According to WC, NaFeS3 [R-3] has a lowest zone-center optical phonon frequency (negative if imaginary) of 63.12 1/cm.
At the r²SCAN level, ZrTi [Pmc21] shows a reflectance at 450 nm of 60 %, a reflectance at 550 nm of 60 %, a reflectance at 633 nm of 59 % and a reflectance at 650 nm of 60 %.
According to r²SCAN, LaY3Co8 [R3m] has an average Bader volume per La atom of 19.8 Å³, an average Bader volume per Y atom of 14.5 Å³ and an average Bader volume per Co atom of 15.7 Å³.
According to HSE06, monoclinic BaV3O8 [C2/m] (with the lattice vectors of CaV3O8) has a calculated energy band gap of 2.4 eV.